Computed values

| Compound | Symmetry | Theory | Energy above hull [meV/atom] | Cohesive energy [eV/atom] | Density [g/cm³] |
|---|---|---|---|---|---|
| Sr2GaO3Cl | No. 129 | r2SCAN | 0.0 | 5.06 | 4.98 |